First-principles data

With r2SCAN+rVV10, we obtain for amorphous Ge₂₀Te₈₀ (remark: a learned potential made the glass) a vibrational entropy at 300 K of 5.88 k_B per atom and a zero-point energy of 18.9 meV/atom.